First-principles data

Within r²SCAN, MoGeO4 (space group Cmmm) is found to have a total magnetic moment of 0.00 μB per formula unit. Within r²SCAN, tetragonal MgMnSi (space group No. 129) (remark: other calculations of this phase find no net moment) is found to have a total magnetic moment of 2.52 μB per formula unit. triclinic GaSnO(BO₃) (space group No. 1) was studied in r2SCAN+rVV10, where its total magnetic moment equals 0.00 μB per formula unit. Within r²SCAN, rhombohedral Ba₈O₇(O₂) (space group No. 166) is found to have a total magnetic moment of 0.00 μB per formula unit. Within PBE+U, trigonal RbFeMo₂O₈ (space group No. 164) (remark: other calculations of this phase find no net moment) is found to have a total magnetic moment of 5.00 μB per formula unit. triclinic CoRhAgCu (space group No. 1) was studied in GGA-PBEsol (remark: another spin order may be lower), where its total magnetic moment equals 2.43 μB per formula unit. Within r²SCAN, monoclinic Li₂Ga₇ (space group No. 12) is found to have a total magnetic moment of 0.00 μB per formula unit. monoclinic Na₂GaAlSn₄ (space group No. 4) was studied in r²SCAN, where its total magnetic moment equals 0.00 μB per formula unit. triclinic Fe₂MoI₆ (space group No. 2) was studied in r2SCAN+U+rVV10, where its total magnetic moment equals 0.00 μB per formula unit. orthorhombic Fe₁₃Pt₃ (space group No. 38) was studied in r²SCAN, where its total magnetic moment equals 38.38 μB per formula unit. Within r²SCAN, triclinic Sr₄HfN₄ (space group No. 2) is found to have a total magnetic moment of 0.00 μB per formula unit. Ba3CeNi2O9 (space group P63/mmc) was studied in HSE, where its total magnetic moment equals 0.00 μB per formula unit. Within r²SCAN, tetragonal Ca₂Cr₂Si₂C (space group No. 139) is found to have a total magnetic moment of 4.05 μB per formula unit. Within r²SCAN, rhombohedral Sc₃B₂NS (space group No. 160) is found to have a total magnetic moment of 0.00 μB per formula unit. monoclinic Tl₂SnVBr₆ (space group No. 14) was studied in r2SCAN+U+rVV10, where its total magnetic moment equals 0.00 μB per formula unit. monoclinic Al₃Te₅ (space group No. 14) was studied in r²SCAN, where its total magnetic moment equals 0.00 μB per formula unit.